compound; symmetry; theory; result
triclinic FeMo3S4; P-1, triclinic; r²SCAN; "average phonon frequency of the Fe atoms 143 cm^-1; average phonon frequency of the Mo atoms 236 cm^-1; average phonon frequency of the S atoms 285 cm^-1"
Mg4ZrN4; P-1; r²SCAN; "average phonon frequency of the Mg atoms 308 cm^-1; average phonon frequency of the Zr atoms 241 cm^-1; average phonon frequency of the N atoms 479 cm^-1"
monoclinic Bi4MgO9; P2/c, monoclinic; r²SCAN; "average phonon frequency of the Bi atoms 128 cm^-1; average phonon frequency of the Mg atoms 240 cm^-1; average phonon frequency of the O atoms 381 cm^-1"
rhombohedral Co2GeO4; R-3m, rhombohedral; r²SCAN+U; "average phonon frequency of the Co atoms 217 cm^-1; average phonon frequency of the Ge atoms 292 cm^-1; average phonon frequency of the O atoms 463 cm^-1"
orthorhombic LaScSe3; Pnma, orthorhombic; r²SCAN+rVV10; "average phonon frequency of the La atoms 95 cm^-1; average phonon frequency of the Sc atoms 205 cm^-1; average phonon frequency of the Se atoms 138 cm^-1"
monoclinic SrCa5Te6; C2/m, monoclinic; r²SCAN+rVV10; "average phonon frequency of the Sr atoms 115 cm^-1; average phonon frequency of the Ca atoms 157 cm^-1; average phonon frequency of the Te atoms 93 cm^-1"
hexagonal Li2B10H10; P6422, hexagonal; r²SCAN; "average phonon frequency of the Li atoms 265 cm^-1; average phonon frequency of the B atoms 703 cm^-1; average phonon frequency of the H atoms 1370 cm^-1"
Mo2GaC MAX phase; -; r²SCAN; "average phonon frequency of the Mo atoms 186 cm^-1; average phonon frequency of the Ga atoms 152 cm^-1; average phonon frequency of the C atoms 563 cm^-1"
Tb2Ru2O7 pyrochlore; -; r²SCAN; "DOS-weighted average phonon frequency ω_av 347 cm^-1; θ_D (from mean phonon frequency) 667 K; widest phononic band gap 7 cm^-1; ZPE 64.6 meV atom⁻¹; c_v at 298 K 0.336 J g⁻¹ K⁻¹"
Zr6FeGa2; P-62m; r²SCAN; "average phonon frequency of the Zr atoms 137 cm^-1; average phonon frequency of the Fe atoms 165 cm^-1; average phonon frequency of the Ga atoms 148 cm^-1"
KCuF3; P4/mbm; r²SCAN; "average phonon frequency of the K atoms 124 cm^-1; average phonon frequency of the Cu atoms 222 cm^-1; average phonon frequency of the F atoms 253 cm^-1"
CaNi3(CO3)4; R32; r²SCAN+U; "average phonon frequency of the Ca atoms 208 cm^-1; average phonon frequency of the Ni atoms 218 cm^-1; average phonon frequency of the C atoms 1018 cm^-1; average phonon frequency of the O atoms 537 cm^-1"
Ca2(O2)F2; C2/m; r²SCAN; "average phonon frequency of the Ca atoms 232 cm^-1; average phonon frequency of the O atoms 392 cm^-1; average phonon frequency of the F atoms 273 cm^-1"
triclinic PbBiO(PO4); P-1, triclinic; r²SCAN; "average phonon frequency of the Pb atoms 72 cm^-1; average phonon frequency of the Bi atoms 107 cm^-1; average phonon frequency of the P atoms 620 cm^-1; average phonon frequency of the O atoms 442 cm^-1"
PbSb2O6-type MnSb2O6; -; r²SCAN+U; "average phonon frequency of the Mn atoms 159 cm^-1; average phonon frequency of the Sb atoms 239 cm^-1; average phonon frequency of the O atoms 473 cm^-1"
rhombohedral Ni3TeO6; R3, rhombohedral; r²SCAN+U; "average phonon frequency of the Ni atoms 225 cm^-1; average phonon frequency of the Te atoms 257 cm^-1; average phonon frequency of the O atoms 471 cm^-1"